Computed values

Sb₂Te₅ in C2/m, n-type carriers by HSE06+SOC → Seebeck coefficient at 600 K (doping 1e+18 per cm³) -425 μV/K, Seebeck coefficient at 600 K (doping 1e+19 per cm³) -274 μV/K, Seebeck coefficient at 600 K (doping 1e+20 per cm³) -124 μV/K
Na2PdIn8 in P4/mmm by r²SCAN → permittivity at 633 nm (ε1) -28, permittivity at 633 nm (ε2) 19
calcium phosphide CaP₃ in P1̄, n-type carriers by r2SCAN+SOC (remark: The undoped crystal's own electrons and holes change the coefficient by 10 μV/K or more up to 10¹⁹ per cm³ at 300 K, up to 10¹⁹ at 600 K and up to 10²⁰ at 900 K, and the second set's often at heavier doping and lower temperature too. Those values hang on the gap, and on giving electrons and holes the same relaxation time. r2SCAN usually makes a gap too narrow. HSE06 gives these bands a gap of 0.33 eV) → Seebeck coefficient at 300 K (doping 1e+18 per cm³) -12 μV/K, Seebeck coefficient at 300 K (doping 1e+19 per cm³) -90 μV/K, Seebeck coefficient at 300 K (doping 1e+20 per cm³) -37 μV/K
Cs3Ag2O4 in Cmcm by r²SCAN → mean Bader basin volume (Cs) 35.1 Å³, mean Bader basin volume (Ag) 19.3 Å³, mean Bader basin volume (O) 15.3 Å³